Calculations on Cu₂SnS₃ [Cmc2₁, no. 36] (at T = 300 K) with r2SCAN yield an a-axis κph within one 100 nm crystallite of 3.2 W/(m K), an intragrain lattice thermal conductivity along b for a grain size of 100 nm of 3.0 W/(m K) and a lattice contribution to the thermal conductivity along c within one grain of size 100 nm of 3.5 W/(m K).
With r2SCAN+rVV10, we obtain for BaLa₂Se₄ [Pnma, no. 62] (at T = 300 K) an a-axis κph within one 100 nm crystallite of 0.91 W/(m K), an intragrain lattice thermal conductivity along b for a grain size of 100 nm of 1.7 W/(m K) and a lattice contribution to the thermal conductivity along c within one grain of size 100 nm of 0.94 W/(m K).